Computed values

With r²SCAN+U, with Eu²⁺ and U = 5 eV, we obtain for EuAlO4B (P-6) a lowest-lying empty 4f level position calculated with r2SCAN + Hubbard U of 12.5 eV and a r2SCAN+U energy of the highest occupied 4f state of 1.9 eV.

With r²SCAN+U, with Eu²⁺ and U = 5 eV, we obtain for EuGa2O(BO3)2 (C2) a lowest-lying empty 4f level position calculated with r2SCAN + Hubbard U of 13.2 eV and a r2SCAN+U energy of the highest occupied 4f state of 2.4 eV.

Calculations on EuPdIn2 (Cmcm) with r²SCAN+U, with Eu²⁺ and U = 5 eV yield a lowest-lying empty 4f level position calculated with r2SCAN + Hubbard U of 8.7 eV and a r2SCAN+U energy of the highest occupied 4f state of -1.7 eV.